First-principles data

Q: What does OFR2 give for orthorhombic CuFe₂S₃?
A: The unit cell volume (24 atoms) is 421.9 Å³.

Task: estimate the DFT-PBEsol result for Lu₃GaC (space group Pm3̄m).
Answer: cell volume 100.6 Å³ and number of formula units Z 1

Q: What does r²SCAN+rVV10 give for NaNiO2 (space group Pmmn)?
A: The unit-cell volume is 76.93 Å³ and the number of atoms in the cell is 8.

Q: What does DFT-PBEsol give for Sc₈AsP₃Se₄ (space group R3̄m)?
A: The volume of the unit cell (hexagonal axes) is 918.2 Å³ and the number of atoms in the cell is 48.

Q: What does r²SCAN+U give for FeO₃ (space group C2/m)?
A: The volume of the unit cell (Z = 4) is 169.8 Å³.

Task: estimate the DFT-r2SCAN result for TaBe₃ (space group R3̄m).
Answer: unit-cell volume (hexagonal axes, 36 atoms) 373.7 Å³

Task: estimate the DFT-PBEsol result for Ta₂W₃C₅ (space group Amm2).
Answer: unit cell volume 213.4 Å³ and number of atoms in the cell 20

Task: estimate the MACE-MPA-0+D3(BJ) (machine-learned potential) result for LaCuOSe (space group P4/nmm).
Answer: unit cell volume 140.7 Å³ and number of formula units Z 2

Task: estimate the BEEF-vdW result for boron subphosphide (B₆P) (space group R3̄m).
Answer: volume of the conventional unit cell (hexagonal axes) 368.8 Å³, number of formula units Z 6 and volume per atom 8.780 Å³

Task: estimate the DFT-PBEsol result for Cs₂PdTe₂ (space group Immm).
Answer: unit-cell volume 371.6 Å³, number of atoms in the cell 10 and volume per atom 37.16 Å³

Task: estimate the r²SCAN+rVV10 result for BeCN₂ (space group Pbcm).
Answer: unit cell volume 141.6 Å³ and number of formula units Z 4

Task: estimate the DFT-PBE result for Ti₂V₂SiGe₃ (space group Fmm2).
Answer: cell volume V 486.1 Å³ and number of atoms in the cell 32